Simulation summary

crystal  space group  theory  unit cell volume [Å³]  number of atoms in the cell  volume per atom [Å³]
Si5C3  P-43m  PBE  101.5  8  12.69